First-principles data

LaCu2O4 (space group No. 15); r²SCAN; cell volume V (28 atoms): 336.6 Å³
Cd3Hg2Te5 (space group No. 160); PBEsol+D3; cell volume V (hexagonal axes): 1007 Å³; number of formula units Z: 3
SrMg2Au2In2 (space group No. 166); r²SCAN; unit cell volume (hexagonal axes): 511.0 Å³; number of atoms in the cell: 21
CdZnS2 (space group No. 122); r2SCAN+rVV10; unit cell volume: 351.7 Å³; number of formula units Z: 4
Mg2Y3Li (space group No. 123); rMS-RPBEl; conventional cell volume (6 atoms): 167.1 Å³
BaZnCd2O4 (space group No. 123); MACE-MPA-0 (machine-learned potential); unit-cell volume: 124.9 Å³; number of atoms in the cell: 8
TiIrSi2 (space group No. 31); PBE; unit cell volume: 114.2 Å³; number of atoms in the cell: 8
MnIr (space group Pmma); r2SCAN+SOC (remark: not the ground state; doubtful); cell volume (Z = 2): 49.33 Å³
Cu2GeS2Te (space group No. 44); HSE06; unit cell volume (12 atoms): 254.2 Å³
CsAlTe2 (space group No. 15); PET-OMAD-S (machine-learned potential); cell volume (16 atoms): 631.1 Å³; volume per atom: 39.45 Å³
CoPd3Ge2 (space group P3m1); PET-OMat-S (machine-learned potential); unit cell volume (12 atoms): 175.9 Å³
WSi (space group P213); PET-MAD-S 1.6 (machine-learned potential); conventional cell volume (8 atoms): 113.5 Å³; volume per atom: 14.19 Å³
CdI2-type MgBr2 (space group No. 164); PET-OMat-S+D3(BJ) (machine-learned potential); cell volume V (3 atoms): 78.85 Å³; volume per atom: 26.28 Å³
LiAu3 (space group No. 221); RPBE; volume of the unit cell (4 atoms): 69.89 Å³
Hf2Ti2AlN3 (space group P-3m1); PBEsol; conventional cell volume: 196.2 Å³; number of formula units Z: 2; volume per atom: 12.26 Å³
TaW3 (space group No. 71); EAM (force field); conventional cell volume (Z = 2): 130.4 Å³
MoRuCo (space group No. 194); r²SCAN; unit cell volume (6 atoms): 78.13 Å³
MgPtCuTl (space group No. 216); r²SCAN; cell volume: 270.1 Å³; number of atoms in the cell: 16
Sc2AlGe2 (space group No. 12); r²SCAN; cell volume: 368.4 Å³; number of formula units Z: 4
β-ZrI2; r2SCAN+rVV10; unit-cell volume (Z = 4): 388.2 Å³; volume per atom: 32.35 Å³
KAg2NbSe4 (space group No. 40); r2SCAN+rVV10; volume of the conventional unit cell (Z = 4): 928.0 Å³; volume per atom: 29.00 Å³
FeGa2Si (space group No. 194); PBEsol; unit cell volume: 107.4 Å³; number of formula units Z: 2; volume per atom: 13.43 Å³
c-BAs; GFN1-xTB (tight binding); volume of the unit cell (Z = 4): 104.4 Å³
La2Al3Ge (space group No. 25); PBEsol; conventional cell volume (6 atoms): 142.4 Å³
SrSiP2 (space group No. 15); r²SCAN; unit-cell volume (Z = 16): 1474 Å³
Co5Al2Te3 (space group No. 186); r2SCAN+rVV10; unit cell volume: 670.4 Å³; number of atoms in the cell: 40; volume per atom: 16.76 Å³
BaCu4Sb2 (space group Cmmm); LDA; volume of the conventional unit cell: 276.4 Å³; number of formula units Z: 2
Ba2CuRuO6 (space group I4/mmm); r²SCAN; cell volume (Z = 2): 262.6 Å³
Cs2SCl4Br2 (space group No. 139); PET-OMat-S (machine-learned potential); unit cell volume: 613.8 Å³; number of formula units Z: 2; volume per atom: 34.10 Å³
RaPoF6 (space group No. 166); r²SCAN; cell volume V (hexagonal axes): 417.4 Å³; number of formula units Z: 3; volume per atom: 17.39 Å³
stannite Cu2CdSiTe4 (space group No. 121); PBEsol; unit cell volume: 437.7 Å³; number of atoms in the cell: 16
BeZnSeTe (space group No. 160); PBEsol; unit cell volume (hexagonal axes): 268.9 Å³; number of atoms in the cell: 12